CoNbZr [Fddd] | r²SCAN | wavelength (dip in reflectance): 420 nm | reflectance (dip in reflectance): 55 %
AlPtNiZr [F-43m] | r²SCAN | wavelength (dip in reflectance): 730 nm | reflectance (dip in reflectance): 30 %
Ga2Ag7Mg3 [I4/mmm] | r²SCAN | wavelength (dip in reflectance): 530 nm | reflectance (dip in reflectance): 61 %
Ca2Au3Sb [Fmmm] | r²SCAN | wavelength (dip in reflectance): 420 nm | reflectance (dip in reflectance): 39 %
Sr4MgIn2 [R-3m] | r²SCAN | wavelength (dip in reflectance): 660 nm | reflectance (dip in reflectance): 46 %
InPdLa2 [P4/mmm] | r²SCAN | wavelength (dip in reflectance): 530 nm | reflectance (dip in reflectance): 54 %
Cu4Na3S4 [Pbam] | r²SCAN | wavelength (dip in reflectance): 650 nm | reflectance (dip in reflectance): 15 %
MgNbGe [P4/nmm] | r²SCAN | wavelength (dip in reflectance): 480 nm | reflectance (dip in reflectance): 46 %
In2TeSe [I41/amd] | r²SCAN+rVV10 | wavelength (dip in reflectance): 660 nm | reflectance (dip in reflectance): 13 %
SnLa3O6 [Cmc21] | r²SCAN | wavelength (dip in reflectance): 580 nm | reflectance (dip in reflectance): 10 %
Al2Ru2Sc [P4/mbm] | r²SCAN | wavelength (dip in reflectance): 420 nm | reflectance (dip in reflectance): 37 %
NiBaSi [P213] | r²SCAN | wavelength (dip in reflectance): 400 nm | reflectance (dip in reflectance): 35 %
Sn2Zn2Au4Ca3 [P-3m1] | r²SCAN | wavelength (dip in reflectance): 470 nm | reflectance (dip in reflectance): 49 %
ZnAgSr4 [P4/mmm] | r²SCAN | wavelength (dip in reflectance): 440 nm | reflectance (dip in reflectance): 39 %
AgCu2Sc3 [P4/mmm] | r²SCAN | wavelength (dip in reflectance): 480 nm | reflectance (dip in reflectance): 29 %
InNb5 [Cmmm] | r²SCAN | wavelength (dip in reflectance): 440 nm | reflectance (dip in reflectance): 52 %